Q: What does r2SCAN give for Ba4AgBi in C2/c?
A: The field gradient Vzz (Ag) is 11.0 ×10²¹ V/m², the field gradient's asymmetry (Ag) is 0.21, the field gradient Vzz (Bi) is -5.82 ×10²¹ V/m², the field gradient's asymmetry (Bi) is 0.76, the quadrupole coupling size (Bi) is 59.4 MHz and the highest NQR line (Bi) is 9.42 MHz.

Task: estimate the r2SCAN result for BaAuF$_6$ in P$\bar{1}$.
Answer: field gradient Vzz (Ba) -9.46 ×10²¹ V/m², field gradient's asymmetry (Ba) 0.39, quadrupole coupling size (Ba) 54.0 MHz and highest NQR line (Ba) 27.7 MHz